Computed values

Calculations on GaCrS3 (space group P31c) with HSE06 hybrid DFT yield a calculated energy gap of 2.5 eV.
With r2SCAN meta-GGA, we obtain for tetragonal Ta₂O₅ (space group I4₁/amd, #141) a density of 7.60 g/cm3, a ΔE vs. competing phases of -108 meV per atom and an E_coh of 7.39 eV atom⁻¹. Measurements on Ta2O5 (phase not stated) find a density of 8.2 g/cm³ (printed as specific gravity). Measurements on Ta2O5 (rhombic) find a cohesive energy of 7.1745 eV per atom (0 K).
Calculations on orthorhombic Mg₂UTeO₈ (space group Cmmm, #65) with r2SCAN meta-GGA yield an E_f of -2.5 eV atom⁻¹.
With DFT (PBEsol), we obtain for CaAgI2Br (space group C2) (remark: without LO-TO splitting) a highest optical phonon frequency at Γ of 187 cm-1.
Calculations on the tetragonal Ru₂RhPt(110) surface (space group P4mm, #99) (d_slab = 5.7 Å) with WC yield a density of states within about 0.2 eV of the Fermi energy of 1.418 states/eV per atom.
Calculations on P42/mnm TaO2(100) on Fm-3m NdTe(100) with r²SCAN+rVV10 yield a separation work of 0.978 J/m^2, a shortest interatomic distance across the interface of 2.23 angstrom and a work function difference (TaO₂ minus NdTe) of 1.32 eV.
Calculations on orthorhombic TaNiTe₂ (space group Pmna, #53) with r²SCAN+rVV10 yield a DOS at the Fermi level (SOC included) of 0.43 per eV per atom.
With r²SCAN with HSE06 band edges, we obtain for Ni2Si on CdZnTe2(110) (remark: this method failed a lab check: a barrier's change between two contacts on one III–V crystal; this method failed a lab check: a barrier's change between two nitrides or other such compounds on Si or Ge) a Schottky barrier height for electrons of 0.55 eV and a Schottky barrier height for holes of 0.93 eV.
Calculations on Ga on As's site next to Te on As's site in zinc-blende GaAs (space group F-43m) with HSE06 hybrid DFT yield an association energy for Ga_As⁰ + Te_As⁺ -> (Ga_As-Te_As)⁺ (positive means attraction) of 0.18 eV, an association energy for Ga_As⁻ + Te_As⁺ -> (Ga_As-Te_As)⁰ (positive means attraction) of 0.38 eV and an association energy for Ga_As²⁻ + Te_As⁺ -> (Ga_As-Te_As)⁻ (positive means attraction) of 0.58 eV.
Calculations on rhombohedral Ag₅IO₆ (space group R3̄c, #167) with r2SCAN meta-GGA yield a ratio of bulk to shear moduli (K/G) of 6.27, a speed of longitudinal sound waves of 3.99 km s⁻¹, a transverse sound velocity of 1.45 km s⁻¹, a Debye velocity of 1.64 km s⁻¹, a T_Debye of 205 K and a minimum phonon thermal conductivity of 0.67 W/m-K.
With HSE06+D3(BJ), we obtain for monoclinic Au₂P₂Se₃O (space group Cm, #8) a density of states within about 0.2 eV of the Fermi energy of 0.126 states/eV per atom, a shear modulus (VRH average) of 16.26 GPa, a Hill Young's modulus EH of 43.02 GPa, a Voigt-Reuss-Hill Poisson ratio ν_VRH of 0.323, a longitudinal sound velocity vl (polycrystalline) of 2.956 km s⁻¹ and an isotropic aggregate VS of 1.510 km s⁻¹.
Calculations on the (0001) surface of TaGeSi (space group P3212) with r2SCAN meta-GGA yield a surface energy γ of 2.1 J/m^2.